Within PET-MAD-S 1.6 (machine-learned potential), cubic GaAs (biaxially strained by -2% in the (001) plane) is found to have an E_strained − E_unstrained of 6.386 meV per atom and an average in-plane stress (tensile positive) of -2.254 GPa.

Within GGA-PBEsol, rutile SnO2 (biaxially strained by -4.5% in the (001) plane) is found to have an E_strained − E_unstrained of 49.33 meV per atom and an average in-plane stress (tensile positive) of -14.63 GPa.

cubic BAs (#216) (biaxially strained by +1.5% in the (001) plane) was studied in PET-OMat-S (machine-learned potential), where its E_strained − E_unstrained equals 5.189 meV per atom and its average in-plane stress (tensile positive) equals 3.972 GPa.

GaIn2Sb3 (#6) ([001] axis strained by +3%, remaining dimensions unchanged) was studied in GGA-PBE, where its E_strained − E_unstrained equals 6.983 meV per atom and its uniaxial tensile stress (negative in compression) equals 2.165 GPa.

Within GGA-PBEsol, rocksalt PbSe (#225) (uniaxial strain ε = +3% along [001]) is found to have an E_strained − E_unstrained of 9.425 meV per atom and a uniaxial tensile stress (negative in compression) of 3.386 GPa.

zincblende BeS (uniaxial strain ε = +0.5% along [110]) was studied in PET-OMAD-S (machine-learned potential), where its E_strained − E_unstrained equals 0.156 meV per atom and its uniaxial tensile stress (negative in compression) equals 0.750 GPa.

Within DFT-LDA, Ge2SbGaTe5 (#156) (biaxially strained by +1.6% in the (0001) plane) is found to have an E_strained − E_unstrained of 2.681 meV per atom and an average in-plane stress (tensile positive) of 1.079 GPa.

B3 BeTe (biaxially strained by +1.6% in the (001) plane) was studied in PBEsol+D3, where its E_strained − E_unstrained equals 3.408 meV per atom and its average in-plane stress (tensile positive) equals 1.580 GPa.